DFT results

1. monoclinic K₃Ce₂ZrS₆ (space group C2/m): DFT-HSE06 computed Eg 0.5 eV
2. monoclinic AgRuSbO₆ (space group C2/c): DFT-HSE06 computed Eg 1.2 eV
3. H3PO4 (space group Cm): r2SCAN+D4 computed Eg 6.6 eV
4. hexagonal TaNi₅ (space group P6̄2m), under uniaxial strain of -4.5% in the [0001] direction: DFT-HSE06 computed Eg 0.0 eV
5. tetragonal SrRhIrSn₂ (space group P4/nmm): DFT-HSE06 computed Eg 0.0 eV
6. triclinic AuCuSn₃ (space group P1̄), (0 1 0)-oriented surface, thickness t = 13.8 Å: DFT-r2SCAN computed Eg 0.0 eV
7. monoclinic SrAsS₃ (space group P2₁/c): DFT-HSE06 computed Eg 3.2 eV
8. rhombohedral ordered Ga₀.₅Al₀.₅Sb (space group R3m): G0W0 with spin-orbit coupling computed Eg 1.0 eV
9. orthorhombic Ba₃GaSb₃ (space group Cmce): DFT-HSE06 computed Eg 0.7 eV
10. trigonal ordered Sr₀.₅Ca₀.₅AgAs₀.₅P₀.₅ (space group P3̄m1), (0001) in-plane biaxial strain of -1.5%: DFT-PBEsol computed Eg 0.0 eV
11. orthorhombic Co₆Zn₂CdSi₃ (space group Cmmm): HSE12 computed Eg 0.0 eV
12. tetragonal Sc₂ZrAg₃ (space group P4/mmm): MN15-L computed Eg 0.0 eV
13. monoclinic YBiO₂S (space group P2₁/m): DFT-HSE06 computed Eg 3.0 eV
14. K2TiSeS2 (space group C2/c): r2SCAN+rVV10 computed Eg 1.4 eV
15. hexagonal SrHgSn (space group P6₃mc), under uniaxial strain of +2% in the [0001] direction: DFT-HSE06 computed Eg 0.0 eV
16. monoclinic Cu₂CdSnS₂Se₂ (space group C2): evGW0@r2SCAN computed Eg 0.4 eV